We ran r²SCAN+rVV10 on Ba4Sb2F (I4/mmm) and found that its bare Drude plasma energy is 2.20 eV, its minimum unscreened ħω_p over polarizations is 1.69 eV, its lowest bulk plasmon energy is 8.28 eV, its solar energy absorption of an opaque layer is 70 %, its VLT (10 nm film) is 45 % and its hyperbolic spectral bandwidth Δ(ħω) is 0.01 eV. We ran r²SCAN on Sn2Ni8CoS2 (I-4m2) and found that its normalized volume derivative of the magnetic moment, (V/M)(dM/dV) is 2.46 and its modulus of hydrostatic compression is 141 GPa. We ran r²SCAN on ZnMgSc (P6_3/mmc) and found that its real part of the dielectric function at 633 nm is 0.93 and its imaginary dielectric function ε_2(633 nm) is 16. We ran r²SCAN+rVV10 on the C12H8MnN4S2 (001) surface (C2/c) (S termination above C and H) and found that its local magnetic moment of the topmost Mn atoms is 3.89 μB. We ran r²SCAN+rVV10 on CaCuMnTe3 (P21/m) (remark: metallic, and in good metals electrons carry most of the heat) and found that its K/G is 2.41, its longitudinal speed of sound is 3.25 km/s, its transverse sound velocity is 1.68 km/s, its average sound velocity is 1.88 km/s, its Debye temperature θ_D is 190 K and its κ_min is 0.42 W m⁻¹ K⁻¹. We ran r²SCAN+U shifted to the HSE06 gap on CoAgF4 (P-1) and found that its calculated absorption onset relative to the band gap is 0.02 eV and its direct optical absorption onset E_onset at 10 μm⁻¹ is 2.09 eV. We ran r²SCAN+rVV10 with HSE06 band edges on the point defect Se_Mo in ordered MoSe1.5S0.5 (P3m1) (1b site (1/3, 2/3, 0.49), under the growth conditions most favorable for the defect) and found that its formation energy with the Fermi level at midgap is 3.27 eV. We ran GGA-PBEsol on ordered Sr2Mg0.5Cd0.5PAs (Pm) and found that its transverse sound velocity v_t of the polycrystalline aggregate is 2.091 km/s and its Debye temperature Θ_D from the average sound velocity is 231.1 K. We ran r²SCAN with HSE06 band edges on Ge on Sb's site in CsSbF6 (R-3) (in the growth that favours it most) (remark: further charges may be stable) and found that its formation energy in the -1 charge state with the Fermi level at the valence band maximum is 4.81 eV. We ran r²SCAN+U and HSE06 on Sr2CrSbO6 (C2/m) and found that its ε_s is 15.8. Measurements on Zn2SiO4 (R-3) find a band gap of 5.4 eV (willemite). When α-zinc silicate is calculated with r²SCAN, the calculated minimum direct band gap is 3.47 eV. When Zn2PdSr3Sb4 (Cm) (spin polarization neglected) is calculated with r²SCAN, the atomic volume is 27.8 Å³ per atom. When CuSc3 (Immm) is calculated with r²SCAN, the mean Bader effective charge Q_B of Cu is -2.27 e. When SnNi2Mg2 (Immm) is calculated with r²SCAN, the shear modulus is 39.0 GPa, the elastic modulus is 102 GPa, the Poisson's ratio is 0.31, the ρ_calc is 5.72 g/cm^3, the modulus of hydrostatic compression is 83.4 GPa and the A_U is 1.6. We ran r²SCAN on Ru2AgKO8 (C2/m) and found that its Curie temperature T_C is 120 K, its T_ord (mean field) is 225 K, its Weiss temperature θ_W is 225 K and its energy width of the spin-wave spectrum is 200 meV. When ZrFeBr6 (C2/c) is calculated with r²SCAN+U+rVV10 shifted to the HSE06 gap, the long-wavelength refractive index is 2.10, the electronic part of the relative permittivity (ε_el) is 4.42, the optical constant n at 589 nm is 2.21, the Δn (long-wavelength limit) is 0.047, the Δn(589 nm) is 0.062 and the reciprocal dispersive power is 12. Experiment gives Ga2Se3 (β, Cc) a band gap of 1.98 eV (300 K, electrical). When digallium triselenide (I4_1md) is calculated with HSE06, the calculated maximum gap around the Fermi energy is 2.763 eV and the calculated energy gap between occupied and unoccupied states is 2.763 eV. When Cr5B3 (I4/mcm) (+1.5% biaxial strain in the (001) plane, other dimensions held) is calculated with SCAN+rVV10, the electronic density of states near the Fermi level (within about 0.4 eV) is 0.762 states/eV per atom, the total energy per atom referenced to zero strain is 9.125 meV atom⁻¹ and the mean biaxial stress (tension positive) is 10.83 GPa. When interstitial H in ilmenite-type ZnTiO3 (R-3) is calculated with HSE06, the emission FWHM at room temperature for hole capture in charge state 0 is 0.70 eV. When SrK2P4O12 (I-4) is calculated with r²SCAN, the energy offset between the first and second valence bands is 0.01 eV. When CuGaI4 (I-4) is calculated with r²SCAN and r²SCAN+rVV10 (remark: signs depend on the cell's orientation), the r41 Pockels coefficient is 5.75 pm/V, the r63 Pockels coefficient is 4.69 pm/V, the r13 Pockels coefficient is -2.15 pm/V and the r51 Pockels coefficient is -1.74 pm/V. We ran r²SCAN+U on CrCoLi2O4 (P2/m) and found that its effective electron mass at 8° to the a direction is 1.3 m_e, its electron m* (∥ b) is 1.9 m_e and its conduction-band effective mass at 8° from the normal to the (001) plane is 3.3 m_e. When TiPrGe (P4/nmm) is calculated with r²SCAN, the E_form is -0.73 eV/atom. When Ag on Cd's site in AgCuCdSiSe4 (I-4) is calculated with r²SCAN with HSE06 band edges, the acceptor ionization energy (0/1-) is 0.10 eV and the transition level ε(0/1-) measured down from the CBM is 1.27 eV.